First-principles data

formula	symmetry	method	states at the Fermi level [per eV per atom]
orthorhombic Co6Ti5Zn	Immm	r2SCAN	0.33
Ba6PdAg2N	P21/c	r2SCAN	0.71
tetragonal Ag2In2NiPdZr2	P-4m2	r2SCAN	0.38
orthorhombic Fe2GaLa2	Immm	r2SCAN	0.72
orthorhombic Er3Ga5	Pnma	r2SCAN	0.45
tetragonal IrPdZr4	P4/mcc	r2SCAN	1.04
trigonal BaGe2SrZn2	P-3m1	r2SCAN	0.18
tetragonal Ga2IrNi	P4/mmm	r2SCAN	0.33
Au4Ge2Bi3	P-1	r2SCAN	0.38
orthorhombic PdYZn2	Cmcm	r2SCAN	0.54
orthorhombic Co3Ga8Pt2	Cmmm	r2SCAN	0.29
SrLaN2	C2/m	r2SCAN	0.20
orthorhombic B3FeW3	Cmcm	r2SCAN	0.37
Fe2Ni	Immm	r2SCAN	0.53
tetragonal CuTh2	I4/mcm	r2SCAN	1.10
L12 CoPd3	-	r2SCAN	0.84
rhombohedral AlLaPd4Zn2	R-3m	r2SCAN	0.42
monoclinic AgSr2	C2/m	r2SCAN	0.79
orthorhombic Mo6Nb2TaW3	Immm	r2SCAN	0.48
monoclinic Fe4P3	C2/m	r2SCAN	0.34
cubic Al12Re	Im-3	r2SCAN	0.19
tetragonal AuTaZr	P4/nmm	r2SCAN	0.80
tetragonal Ba2InPd4Sn3	P-4m2	r2SCAN	0.66
trigonal AlGa6La2	P-3m1	r2SCAN	0.27